Calculated properties

Q: What does rev-vdW-DF2 give for monoclinic Ga₄O₅F₂ [C2/m]?
A: The E_form is -2.10 eV atom⁻¹.

Q: What does GGA-PBEsol give for tetragonal PbRbTe₂ [I4/mcm]?
A: The E_form is -0.52 eV atom⁻¹.

Task: estimate the r²SCAN result for monoclinic V₃BiSr₃O₁₂ [C2/m].
Answer: E_form -2.74 eV atom⁻¹

Q: What does r²SCAN give for tetragonal Zr₇CeO₁₆ [P4̄m2]?
A: The E_form is -3.66 eV atom⁻¹.

Q: What does LDA give for ZrTi2Os3 [P-3m1] (remark: doubtful: it includes the strain energy of another functional's geometry)?
A: The E_form is -0.61 eV atom⁻¹.

Task: estimate the HSE result for Ti2TaNbO8 [Immm] (remark: doubtful: it includes the strain energy of another functional's geometry).
Answer: E_form -2.94 eV atom⁻¹

Q: What does r²SCAN give for monoclinic Co₂NbB [P2₁/c]?
A: The E_form is -0.38 eV atom⁻¹.

Q: What does r²SCAN give for rhombohedral WTaTi₂C₄ [R3̄m]?
A: The E_form is -0.69 eV atom⁻¹.

Task: estimate the r²SCAN result for monoclinic Zn₃Ru₂La₂ [C2/m].
Answer: E_form -0.32 eV atom⁻¹

Task: estimate the MACE-MPA-0+D3(BJ) (machine-learned potential) result for monoclinic BiSeCl [P2₁/m].
Answer: E_form -0.80 eV atom⁻¹

Task: estimate the r²SCAN+rVV10 result for KMg4Sb3 [P4/mmm].
Answer: E_form -0.58 eV atom⁻¹

Task: estimate the HSE result for rhombohedral Cd₃CoMg₂ [R3̄m] (remark: doubtful: it includes the strain energy of another functional's geometry).
Answer: E_form -0.01 eV atom⁻¹

Task: estimate the r²SCAN-L result for SrZn5 [P6/mmm].
Answer: E_form -0.22 eV atom⁻¹

Q: What does MACE-MPA-0 (machine-learned potential) give for orthorhombic Zn₃Pt₅ [Cmmm]?
A: The E_form is -0.46 eV atom⁻¹.

Task: estimate the r²SCAN result for rhombohedral Bi₃SnLi [R3m].
Answer: E_form -0.09 eV atom⁻¹

Q: What does r²SCAN give for Lu2AgZn [Fm-3m]?
A: The E_form is -0.34 eV atom⁻¹.